Simulation summary

AgScV2O7 in C2
functional: r2SCAN
elastic modulus c44: 52.3 GPa
elastic modulus c55: 52.8 GPa
elastic modulus c66: 27.3 GPa
elastic modulus c15: -8.5 GPa
elastic modulus c25: 14.6 GPa
elastic modulus c35: 13.9 GPa

ordered AgInSe₁.₅S₀.₅ in C2, no. 5
functional: r²SCAN + spin-orbit coupling
remark: The undoped crystal's own electrons and holes change the coefficient by 10 μV/K or more up to 10¹⁸ per cm³ at 600 K and up to 10¹⁹ at 900 K, and the second set's often at heavier doping and lower temperature too. Those values, of which some even have their sign reversed, hang on the gap, and on giving electrons and holes the same relaxation time. r2SCAN usually makes a gap too narrow. HSE06 gives these bands a gap of 1.15 eV
Seebeck coefficient at zero doping and T = 600 K: -404 μV/K
Seebeck coefficient at zero doping and T = 900 K: -281 μV/K

RhCuAl₂ in Fm-3m, no. 225, (3 3 1)-oriented surface
functional: r2SCAN
surface energy σ: 1.6 J/m2

film of face-centered cubic Ag(111) on rhombohedral NdAlO₃(0001), fit 4
functional: r²SCAN+rVV10
minimum atom–atom distance between film and substrate: 2.40 Å
interface dipole: 1.04 eV

AgZnSn in F-43m
functional: HSE06
elastic constant C44: 18.22 GPa
Hill-averaged Poisson ratio: 0.415
speed of sound (longitudinal, polycrystalline): 3.163 km s⁻¹
transverse wave speed cT in a polycrystalline solid: 1.204 km s⁻¹
Debye temperature ΘD from the average sound velocity: 145.6 K

Li₂CuW₂O₈ in P-1, no. 2
functional: r²SCAN+U
Vzz(Li): 0.077 ×10²¹ V/m²
EFG asymmetry parameter η at the Li site: 0.20
size of the Li NMR quadrupolar coupling CQ: 0.075 MHz
highest Li NQR frequency: 0.038 MHz
Vzz(Cu): -17.5 ×10²¹ V/m²
EFG asymmetry parameter η at the Cu site: 0.25

La₂ScTiO₆ in P2₁/c, no. 14
functional: r²SCAN+U
F_vib including zero-point energy at 50 K: 57 meV per atom
F_vib including zero-point energy at 100 K: 55 meV per atom
F_vib including zero-point energy at 200 K: 45 meV per atom
F_vib including zero-point energy at 298 K: 27 meV per atom
F_vib including zero-point energy at 600 K: -67 meV per atom
F_vib including zero-point energy at 1000 K: -249 meV per atom

Mn₂SiF₈ in C2/m, no. 12
functional: r²SCAN+U
remark: has imaginary modes; without LO-TO splitting
maximum zone-center phonon frequency (no LO-TO splitting): 802 cm⁻¹

Ca2PtAuAl4 in Amm2
functional: r2SCAN
volume: 20 Å3/atom

CoTa₂S₆ in R-3m, no. 166
functional: r²SCAN+rVV10
volume: 19 Å3/atom

Ba₈IrF₂ in C2/m, no. 12
functional: r²SCAN+rVV10
Vzz(F): 0.35 ×10²¹ V/m²
EFG asymmetry parameter η at the F site: 0.01

Al4Si3O12 in C2/m
functional: HSE06
computed direct band gap: 6.64 eV
theoretical density: 3.82 g/cm³
energy relative to competing phases: 126 meV per atom